Simulation summary

## KTl2InCl6 (R-3)
r2SCAN+rVV10 results
electron effective mass: 2.60 m0

## amorphous Si85B15 oxynitride with 77% N
r2SCAN with HSE06's shift results
remark: a learned potential made the glass
calculated optical gap E_opt from Tauc extrapolation: 4.631 eV
RI at 633 nm: 1.918

## ScNiIrSi3 (I4/mmm)
r²SCAN results
remark: metallic, and in good metals electrons carry most of the heat
B/G: 1.76
longitudinal acoustic velocity: 6.50 km s⁻¹
shear-wave speed cs: 3.69 km s⁻¹
Debye velocity: 4.11 km s⁻¹
θ_Debye: 496 K
minimum lattice contribution to the thermal conductivity: 1.3 W/(m K)

## MgWRh2 (Fm-3m), partner: Mg(0001)
r²SCAN results
adhesion work on the Mg(0001) surface (r2SCAN meta-GGA): 2.40 J/m^2

## Sc2Se3 (Immm)
GGA-PBEsol results
volume: 23.5 Å³ per atom

## Mo4Co2C (Fd-3m)
r²SCAN results
bulk modulus B: 285 GPa

## Cu2ZnSnS4 (Pmn2_1)
r²SCAN results
mean atoms-in-molecules (AIM) charge on Cu: 0.54 e
mean atoms-in-molecules (AIM) charge on Zn: 0.95 e
mean atoms-in-molecules (AIM) charge on Sn: 1.53 e
mean atoms-in-molecules (AIM) charge on S: -0.89 e

## TaAg (P4/nmm), on the lattice of TaPd
HSEsol results
D(E) averaged from about 0.2 eV below to about 0.2 eV above EF: 0.689 states/eV per atom
mean Fermi velocity ⟨vF⟩: 4.817 10⁵ m/s

## ordered CaGe0.5Si0.5N2 (Pc), temperature: 900
r²SCAN results
c-axis lattice thermal conductivity at 900 K from the Boltzmann transport equation with r2SCAN: 5.32 W/(m K)

## 4H-InN (P6_3mc), gap: HSE06
Meep, on r2SCAN results
mask ΔBF between two pitches: 10.1 nm
dense-line contrast of the mask: 100 %

## Ba2AcPuO6 (P21/c)
r2SCAN+U results
mean Ba Bader volume: 24.7 Å3
mean Ac Bader volume: 21.4 Å3
mean Pu Bader volume: 14.7 Å3
mean O Bader volume: 15.8 Å3

## 1L-SiH/1L-ZrS3
r2SCAN+rVV10 with HSE06 band edges results
remark: this method failed a lab check: barrier for holes
valence band offset ΔEv (positive if lower in SiH): -1.081 eV